DFT results

| Compound | Symmetry | Theory | Result |
|---|---|---|---|
| Nd2SbO2 | I4/mmm | r2SCAN meta-GGA | volume of the unit cell 218.8 Å³; number of atoms in the cell 10 |
| Sr3N2 | P-3m1 | r2SCAN meta-GGA | unit cell volume (5 atoms) 126.4 Å³ |
| zinc bismuth antimonide Zn3Bi4Sb2 | P-1, No. 2 | GGA-PBEsol | cell volume 470.3 Å³; number of formula units Z 2 |
| niobium copper phosphide Nb6CuP2 | P-62m, No. 189 | GGA-PBEsol | unit cell volume (9 atoms) 140.8 Å³ |
| iron silicide Fe5Si | P-3m1, No. 164 | WC | cell volume V (Z = 1) 64.24 Å³ |
| Ru2Ni2GeSi | P4mm, No. 99 | GGA-PBEsol | unit cell volume 74.53 Å³; number of formula units Z 1 |
| A15 V3Ir | Pm-3n | MACE-MPA-0 (machine-learned potential) | unit-cell volume (Z = 2) 107.4 Å³ |
| lanthanum osmium iodide La2Os2I | P63/mmc, No. 194 | GGA-PBE | unit cell volume (10 atoms) 293.2 Å³ |
| CuAu-ordered InGaSb2 | - | PET-MAD-S 1.6 (machine-learned potential) | unit cell volume 127.7 Å³; number of formula units Z 1 |
| Sr3Ca4La intermetallic | Im-3m, No. 229 | GGA-PBE | volume of the conventional unit cell 696.4 Å³; number of formula units Z 2 |
| indium scandium nitride InSc3N4 | I4/mmm, No. 139 | PET-OMAD-S (machine-learned potential) | volume of the conventional unit cell 184.1 Å³; number of formula units Z 2; volume per atom 11.51 Å³ |
| cesium chromium selenide Cs2CrSe3 | Cmcm, No. 63 | r²SCAN+rVV10 | cell volume V 794.2 Å³; number of atoms in the cell 24; volume per atom 33.09 Å³ |
| lithium magnesium tin selenide Li2MgSnSe4 | I-4, No. 82 | SevenNet-l3i5 (machine-learned potential) | unit cell volume 426.3 Å³; number of atoms in the cell 16 |
| Au2CuSn3 intermetallic | C2/m, No. 12 | GGA-PBEsol | volume of the unit cell (Z = 4) 506.6 Å³ |
| Sc4HfTi3Ir6 | Cm | PET-MAD-S 1.6 (machine-learned potential) | unit cell volume 501.6 Å³; number of formula units Z 2; volume per atom 17.91 Å³ |
| strontium zinc oxide Sr3ZnO | Pm-3m, No. 221 | SCAN | unit-cell volume 136.3 Å³; number of formula units Z 1 |
| B-Nb2O5 | C2/c | r2SCAN meta-GGA | unit-cell volume 337.8 Å³; number of formula units Z 4; volume per atom 12.06 Å³ |
| CrB-type PrNi | - | r²SCAN+rVV10 | cell volume 174.8 Å³; number of formula units Z 4 |
| tetragonal Pt2Si | - | PET-OMat-S (machine-learned potential) | conventional cell volume (Z = 2) 94.46 Å³ |
| Sr2PtZn intermetallic | P4/mmm, No. 123 | r2SCAN meta-GGA | unit cell volume 106.7 Å³; number of formula units Z 1 |
| potassium zirconium selenide KZr5Se6 | P-6m2, No. 187 | GGA-PBEsol | cell volume V (12 atoms) 249.7 Å³ |
| barium scandium oxide Ba2ScO3 | Immm, No. 71 | rev-vdW-DF2 | conventional cell volume 226.5 Å³; number of formula units Z 2 |
| copper germanide CuGe3 | P-3m1, No. 164 | r2SCAN meta-GGA | cell volume 1587 Å³; number of formula units Z 20; volume per atom 19.84 Å³ |
| BaAuZn2Sn intermetallic | I4mm, No. 107 | HSE06 hybrid DFT | volume of the conventional unit cell 245.3 Å³; number of atoms in the cell 10 |
| NiCl2 | Pbcn | r²SCAN+U | conventional cell volume 228.7 Å³; number of formula units Z 4; volume per atom 19.06 Å³ |
| Cu3Mg intermetallic | Pm-3m, No. 221 | SevenNet-0 (machine-learned potential) | conventional cell volume 53.16 Å³; number of atoms in the cell 4 |
| hafnium niobium tungsten carbide HfNbW2C4 | Pmm2, No. 25 | rev-vdW-DF2 | volume of the conventional unit cell 88.09 Å³; number of formula units Z 1 |
| Mo2Pt3Ag3 intermetallic | Amm2, No. 38 | r²SCAN+SOC | volume of the conventional unit cell (16 atoms) 255.8 Å³ |
| MgHg3S2Te2 | Cm, No. 8 | GGA-PBEsol | unit-cell volume (16 atoms) 468.7 Å³; volume per atom 29.30 Å³ |
| NbV2Mo intermetallic | C2, No. 5 | PET-OMAD-S (machine-learned potential) | volume of the conventional unit cell (Z = 2) 117.3 Å³ |
| In3SI7 | P3m1 | r²SCAN+rVV10 | unit cell volume 393.0 Å³; number of formula units Z 1 |
| TiNb2N3 | P-3m1 | PET-OMat-S (machine-learned potential) | unit cell volume (6 atoms) 63.30 Å³ |